Simulation summary

Task: estimate the r²SCAN+U+rVV10 result for yttrium iron iodide (YFe2I8) [C2/m, No. 12].
Answer: volume of the unit cell (Z = 2) 1033 Å³ and volume per atom 46.95 Å³

Q: What does DFT (r2SCAN) give for Cu2MnSiTe4 [I-42m, No. 121]?
A: The volume of the unit cell (16 atoms) is 436.0 Å³.

Q: What does DFT (LDA) give for ZrPtNi4 [F-43m]?
A: The volume of the unit cell is 292.7 Å³ and the number of atoms in the cell is 24.

Q: What does PBE+D3(BJ) give for B8N5P3 [P3m1]?
A: The volume of the unit cell is 164.7 Å³, the number of formula units Z is 1 and the volume per atom is 10.30 Å³.

Q: What does PBE+D3 give for C14 YOs2 [P6_3/mmc, No. 194]?
A: The volume of the unit cell is 212.3 Å³ and the number of atoms in the cell is 12.

Task: estimate the DFT-PBEsol result for In2PAs [P3m1, No. 156].
Answer: volume of the unit cell 106.3 Å³ and number of formula units Z 1

Q: What does DFT-PBEsol give for Rb3Ta2AsS11 [Cc, No. 9]?
A: The volume of the unit cell (68 atoms) is 1757 Å³.

Q: What does DFT (r2SCAN) give for titanium iron boride (Ti3FeB5) [Amm2, No. 38]?
A: The volume of the unit cell is 334.1 Å³ and the number of formula units Z is 4.

Q: What does DFT-PBE give for intermetallic YNiSn [Pnma, No. 62]?
A: The volume of the unit cell is 245.2 Å³, the number of atoms in the cell is 12 and the volume per atom is 20.43 Å³.

Q: What does DFT-PBEsol give for Hf3NiIr2Cu3Al3 [Imm2, No. 44]?
A: The volume of the unit cell (24 atoms) is 353.2 Å³.

Q: What does DFT (LDA) give for Cs2TaOCl5 [I4mm, No. 107]?
A: The volume of the unit cell (Z = 2) is 467.3 Å³.

Task: estimate the rigid-ion Morse (force field) result for rutile tin dioxide.
Answer: volume of the unit cell 71.79 Å³ and number of atoms in the cell 6

Q: What does r²SCAN+rVV10 give for lithium zirconium chloride (LiZrCl4) [P2/m, No. 10]?
A: The volume of the unit cell is 132.7 Å³, the number of atoms in the cell is 6 and the volume per atom is 22.11 Å³.

Q: What does PET-OMat-S (machine-learned potential) give for indium aluminum nitride (InAl5N6) [P3m1, No. 156]?
A: The volume of the unit cell is 137.6 Å³ and the number of formula units Z is 1.

Q: What does DFT (r2SCAN) give for In3Ga4N4As3 [R3m]?
A: The volume of the unit cell (hexagonal axes) is 750.4 Å³ and the number of atoms in the cell is 42.

Q: What does DFT-PBEsol give for intermetallic Ti2CoZn [P4/mmm, No. 123]?
A: The volume of the unit cell is 55.06 Å³, the number of atoms in the cell is 4 and the volume per atom is 13.77 Å³.